First-principles data

MgBaSb [No. 139] by DFT-PBEsol => unit cell volume 379.3 Å³, number of atoms in the cell 12
InLa2CaS [No. 123] by DFT-HSE06 => unit cell volume 161.8 Å³, number of formula units Z 1
L10 PtCo [No. 123] by DFT-PBEsol => unit cell volume 25.82 Å³, number of formula units Z 1
PbCdMnFe [No. 99] by SevenNet-l3i5 (machine-learned potential) => unit cell volume (4 atoms) 73.13 Å³
SnZnAg2 [No. 65] by DFT-HSE06 (remark: doubtful: it relaxed to a cell whose proportions differ from the given one's by over 8%) => unit cell volume 153.9 Å³, number of formula units Z 2
CsRbH2I4 [I422] by DFT-r2SCAN => unit cell volume (16 atoms) 652.0 Å³
HgMg2Ge [No. 225] by DFT-PBEsol => unit cell volume (16 atoms) 315.7 Å³
silver tetrachloropalladate [No. 64] by DFT-HSE06 => conventional cell volume 691.6 Å³, number of formula units Z 4
cassiterite (tin dioxide) by rigid-ion Morse (force field) => volume of the conventional unit cell 71.80 Å³, number of formula units Z 2
MgHg3S3Se [Pm] by SevenNet-0 (machine-learned potential) => unit cell volume (8 atoms) 216.0 Å³
FeRh3Ni3 [I4mm] by PET-OMat-S (machine-learned potential) => unit cell volume (14 atoms) 174.3 Å³, volume per atom 12.45 Å³
AlLa2CaN [No. 123] by r2SCAN+rVV10 => volume of the unit cell (5 atoms) 126.5 Å³
Na3SnF5 [P2/m] by DFT-r2SCAN => cell volume 292.0 Å³, number of formula units Z 2
InScTe3 [No. 36] by r2SCAN+D3(BJ) => cell volume (20 atoms) 661.2 Å³, volume per atom 33.06 Å³
CsRbK2Au2Bi2 [Pm] by MACE-MPA-0+D3(BJ) (machine-learned potential) => unit-cell volume (8 atoms) 299.5 Å³
BiAl3O6 [P-31m] by r2SCAN+rVV10 => unit-cell volume (Z = 1) 114.8 Å³, volume per atom 11.48 Å³
CrMgCs2H6 [No. 164] by DFT-r2SCAN => unit cell volume (Z = 1) 175.7 Å³
Ba2CN2H2 [P-3m1] by DFT-HSE06 => unit-cell volume (7 atoms) 143.4 Å³
RuKF4 [No. 14] by DFT-r2SCAN => volume of the unit cell 173.2 Å³, number of atoms in the cell 12, volume per atom 14.43 Å³
InCu2LaO4 [No. 164] by DFT-HSE06 => conventional cell volume (8 atoms) 128.2 Å³
InScSe2 [No. 160] by DFT-r2SCAN => cell volume (hexagonal axes, 12 atoms) 307.6 Å³
ZnSn4Te5 [No. 139] by DFT-PBEsol => unit cell volume (20 atoms) 590.6 Å³
Ag5Au [No. 6] by EAM (force field) => unit cell volume (Z = 1) 102.4 Å³, volume per atom 17.06 Å³
Ru2TiSr6O12 [No. 12] by DFT-r2SCAN => unit cell volume (Z = 2) 573.3 Å³